First-principles data

| Crystal | Symmetry | System | Theory | V/N [A^3/atom] |
|---|---|---|---|---|
| tetragonal Cd1 Hg1 Mg2 Se4 | I-4, No. 82 | - | PBEsol+D3 | 26.8 |
| MgSn3 | Pm-3m | - | r2SCAN | 25.5 |
| orthorhombic Nb3 Ta13 | Amm2, No. 38 | - | r2SCAN | 18.0 |
| Sr2SnBiP | P21/m | - | r2SCAN+rVV10 | 33.9 |
| rhombohedral Ge2 Hf1 Ti1 | R-3m, No. 166 | - | PBEsol | 18.1 |
| monoclinic Mo1 S6 Ta1 W1 | Cm, No. 8 | under biaxial strain of -1% in the (001) plane | r2SCAN+D3(BJ) | 17.9 |
| rhombohedral Ge1 Sc2 Se4 | R3m, No. 160 | - | vdW-DF3-opt2 | 24.0 |
| monoclinic Mg2 P1 Sb3 Si2 | C2, No. 5 | - | PBEsol | 27.2 |
| monoclinic Fe2 O7 Ti2 | C2/m, No. 12 | - | r2SCAN+U | 12.3 |
| SnGe2Si2 | Imm2 | +1.5% uniaxial strain along [100] | r2SCAN | 24.1 |
| LiNbO3-type ZnSnO$_{3}$ | - | ε_[0001] = +2.25%, uniaxial | PBEsol | 11.4 |
| La5RhGe2 | Pbam | - | r2SCAN | 29.2 |